Calculated properties

[Boltzmann equation in PET-OMat, on a structure that the potential relaxed and DFT didn't] zinc oxide (ZnO) in P63mc, hexagonal, temperature: 300, grain: 20: average lattice thermal conductivity at 300 K from the Boltzmann transport equation with a machine-learned potential = 44.37 W m-1 K-1, MLIP-BTE lattice thermal conductivity κL in the best-conducting direction at 300 K = 45.62 W m-1 K-1, κL along the lowest-κ direction at 300 K (MLIP, BTE) = 41.87 W m-1 K-1, ratio of largest to smallest principal lattice thermal conductivity at 300 K from the phonon Boltzmann equation with a machine-learnt potential = 1.09, isotropic average of κl at 300 K in the absence of isotopic disorder (MLFF-based Boltzmann transport calculation) = 48.37 W m-1 K-1, MLIP-predicted mean relative line width of the phonon modes at 300 K from the Peierls-Boltzmann equation = 1.00 % [measured: ZnO (wurtzite, P63mc): thermal conductivity 0.54 W/(cm K) (300 K)]
[Boltzmann equation in PET-MAD, on a structure that the potential relaxed and DFT didn't] As2 Be1 Se2 Si1 Zn2 in P-4m2, tetragonal, temperature: 300: average lattice thermal conductivity at 300 K from the Boltzmann transport equation with a machine-learned potential = 22.03 W m-1 K-1, MLIP-BTE lattice thermal conductivity κL in the best-conducting direction at 300 K = 24.60 W m-1 K-1, κL along the lowest-κ direction at 300 K (MLIP, BTE) = 16.88 W m-1 K-1, ratio of largest to smallest principal lattice thermal conductivity at 300 K from the phonon Boltzmann equation with a machine-learnt potential = 1.46, isotropic average of κl at 300 K in the absence of isotopic disorder (MLFF-based Boltzmann transport calculation) = 23.55 W m-1 K-1, MLIP-predicted mean relative line width of the phonon modes at 300 K from the Peierls-Boltzmann equation = 0.58 %
[Boltzmann equation in PET-OMat, on a structure that the potential relaxed and DFT didn't] B2 Fe1 O4 in P-1, triclinic, temperature: 300 (remark: without scattering by spins): average lattice thermal conductivity at 300 K from the Boltzmann transport equation with a machine-learned potential = 9.94 W m-1 K-1, MLIP-BTE lattice thermal conductivity κL in the best-conducting direction at 300 K = 14.58 W m-1 K-1, κL along the lowest-κ direction at 300 K (MLIP, BTE) = 5.72 W m-1 K-1, ratio of largest to smallest principal lattice thermal conductivity at 300 K from the phonon Boltzmann equation with a machine-learnt potential = 2.55, isotropic average of κl at 300 K in the absence of isotopic disorder (MLFF-based Boltzmann transport calculation) = 10.13 W m-1 K-1, phonon thermal conductivity along a at 300 K from the BTE with MLIP force constants = 6.76 W m-1 K-1
[Boltzmann equation in PET-MAD, on a structure that the potential relaxed and DFT didn't] ordered Na1.5Li1.5As in P21/m, monoclinic, temperature: 300: average lattice thermal conductivity at 300 K from the Boltzmann transport equation with a machine-learned potential = 1.34 W m-1 K-1, MLIP-BTE lattice thermal conductivity κL in the best-conducting direction at 300 K = 1.73 W m-1 K-1, κL along the lowest-κ direction at 300 K (MLIP, BTE) = 1.00 W m-1 K-1, ratio of largest to smallest principal lattice thermal conductivity at 300 K from the phonon Boltzmann equation with a machine-learnt potential = 1.72, isotropic average of κl at 300 K in the absence of isotopic disorder (MLFF-based Boltzmann transport calculation) = 1.34 W m-1 K-1, MLIP-predicted mean relative line width of the phonon modes at 300 K from the Peierls-Boltzmann equation = 4.40 %